DFT results

## monoclinic Ca₃Sr₅N₄Se (space group Cm)
DFT-PBEsol results
remark: doubtful: the gap is so narrow that the bands may be inverted
orientationally averaged effective hole mass (harmonic average): 0.518 m0

## Sb₂S₃(100) (Pnma) with a LiZnP(110) (F4̄3m) overlayer
r2SCAN+rVV10 with HSE06 band edges results
valence band lineup (film measured from the substrate): 1.29 eV
conduction band lineup (film measured from the substrate): 1.35 eV

## monoclinic NdAl₃B₄O₁₂ (space group C2/c), T = 600 K
DFT-r2SCAN results
κ_L: 4.2 W m-1 K-1
isotopically pure lattice thermal conductivity: 4.3 W m-1 K-1
lattice thermal conductivity at a crystallite size of 100 nm: 3.8 W m-1 K-1
lattice thermal diffusivity: 1.1 mm²/s
ρc_v: 3.73 MJ/(m³ K)
heat-capacity-weighted relative anharmonic linewidth (% of phonon frequency): 2.4

## orthorhombic Al₃CuMn₂ (space group Cmmm)
DFT-r2SCAN results
number of electrons in occupied 3d states per Mn atom: 5.9
occupied Mn 3d band centre relative to E_F: -2.47 eV
number of electrons in occupied 3d states per Cu atom: 9.7
occupied Cu 3d band centre relative to E_F: -3.78 eV
number of electrons in occupied 3p states per Al atom: 2.5
occupied Al 3p band centre relative to E_F: -3.97 eV

## tetragonal Cr₅Si₃ (space group I4/mcm)
r2SCANh results
local spin moment on Cr: 2.98 Bohr magnetons
local spin moment on Si: 0.02 Bohr magnetons

## tetragonal AlAuMg₂Se₄ (space group I4̄2m)
r2SCAN + SOC results
spin-orbit-induced spin splitting in the valence band: 34 meV
spin splitting Δ_CB: 0.00 meV
conduction-band spin-splitting coefficient α: 0.09 eV Å

## tetragonal CdTi (space group P4/nmm)
DFT-r2SCAN results
Ti-site V_zz: -0.99 ×10²¹ V/m²
Ti quadrupolar asymmetry parameter η_Q: 0.00
magnitude of the Ti quadrupole coupling constant: 5.92 MHz
highest NQR transition frequency for Ti: 1.27 MHz
Cd-site V_zz: -5.42 ×10²¹ V/m²
Cd quadrupolar asymmetry parameter η_Q: 0.00

## tetragonal Pt₂FeCr (space group I4̄m2)
DFT-r2SCAN results
average Bader charge of Cr: 1.01 e
average Bader charge of Fe: 0.70 e
average Bader charge of Pt: -0.85 e